First-principles data

La₂NiRu₂ (space group No. 71) by r²SCAN => shortest Ru–Ru distance 2.43 Å, nearest-neighbour Ni–Ru distance 2.62 Å, nearest-neighbour La–Ni distance 3.02 Å